DFT results

ZrS3 (P2_1/m) by rev-vdW-DF2 → unit cell volume 166.1 Å³, number of formula units Z 2
Rb4Br3F (Pm-3m) by PET-OMAD-S (machine-learned potential) → volume of the conventional unit cell (Z = 1) 295.7 Å³, volume per atom 36.96 Å³
AgSc4C2I (R-3m) by r²SCAN+rVV10 → unit cell volume (hexagonal axes) 430.1 Å³, number of formula units Z 3
Y2O3 (P-4m2) by DFT (PBEsol) → cell volume (5 atoms) 76.58 Å³
BC8 Ge by DFT (PBEsol) → unit cell volume 344.8 Å³, number of atoms in the cell 16, volume per atom 21.55 Å³
WSeTe (P-3m1) by PBE+D3(BJ) → unit cell volume (6 atoms) 131.4 Å³, volume per atom 21.89 Å³
CrRbCl3 (C2/c) by DFT (PBEsol) (remark: not the ground state) → unit-cell volume 1045 Å³, number of atoms in the cell 40
TlAgPd12Ca2 (Cmme) by BEEF-vdW → unit cell volume (Z = 4) 1124 Å³, volume per atom 17.57 Å³
AlLuO3 (R-3) by DFT (r2SCAN) → volume of the conventional unit cell (hexagonal axes, 30 atoms) 327.6 Å³
ZrHfN2 (P2/m) by DFT (PBEsol) → unit cell volume 138.8 Å³, number of atoms in the cell 12
Ga4TeSeS2 (Amm2) by MACE-MPA-0 (machine-learned potential) → cell volume 786.5 Å³, number of formula units Z 4
rock-salt RbH (Fm-3m) by MACE-MPA-0 (machine-learned potential) → cell volume V 215.0 Å³, number of formula units Z 4
Mo2CrSi (Ama2) by DFT (PBEsol) → unit-cell volume 213.8 Å³, number of formula units Z 4, volume per atom 13.36 Å³
Ti6Sb2O (P-3m1) by DFT (r2SCAN) → unit cell volume 143.0 Å³, number of formula units Z 1
Sr2Au3Sn (R-3m) by rev-vdW-DF2 → unit-cell volume (hexagonal axes) 433.3 Å³, number of formula units Z 3
Hf5TaC4Si2 (P-3m1) by DFT-LDA → unit cell volume (12 atoms) 164.4 Å³
Ca2Co2CSi (C2/m) by DFT (r2SCAN) → volume of the unit cell 202.4 Å³, number of atoms in the cell 12, volume per atom 16.87 Å³
InScN2 (R-3m) by PET-MAD-S 1.6 (machine-learned potential) → unit cell volume (hexagonal axes) 142.9 Å³, number of formula units Z 3, volume per atom 11.90 Å³
Mo4Ta5Hf (P4/mmm) by DFT (PBEsol) → volume of the conventional unit cell 169.3 Å³, number of atoms in the cell 10, volume per atom 16.93 Å³
AuCrMg2 (P4/mmm) by DFT (r2SCAN) → unit cell volume (Z = 19) 1349 Å³, volume per atom 17.75 Å³
CrSiTeO7 (P2_1/c) by r²SCAN+rVV10 → volume of the unit cell 417.6 Å³, number of atoms in the cell 40
Ag2HgI4 (I-42m) by r²SCAN+rVV10 → volume of the unit cell 511.0 Å³, number of atoms in the cell 14
MnZrSi2 (Immm) by DFT (r2SCAN) → cell volume 710.9 Å³, number of atoms in the cell 48
thortveitite-type Mn2P2O7 (C2/m) by r²SCAN+U → unit cell volume 253.7 Å³, number of atoms in the cell 22